the thallium gallium chromium chloride Tl2GaCrCl6 (space group P-1, no. 2) was studied in r²SCAN+U+rVV10, where its effective mass m_n* for electrons 7° away from [1−10] equals 1.9 m_0, its effective mass m_n* for electrons 6° away from [110] equals 3.9 m_0 and its conduction-band effective mass normal to the (001) plane equals 35 m_0. Within r²SCAN+rVV10, hexagonal lithium iodide is found to have an effective mass of electrons in the (001) plane of 0.36 m_0 and an electron effective mass along the c axis of 0.35 m_0. the rubidium cerium chromium oxide RbCeCr2O8 (space group C2/m, no. 12) was studied in r²SCAN+U, where its electron effective mass along the b axis equals 0.91 m_0, its m_e* along a equals 2.2 m_0 and its conduction-band effective mass normal to the (001) plane equals 18 m_0. Within r²SCAN+rVV10, the thallium lead technetium chloride Tl2PbTcCl8 (space group P-1, no. 2) is found to have an effective mass m_n* for electrons 5° away from [101] of 21 m_0.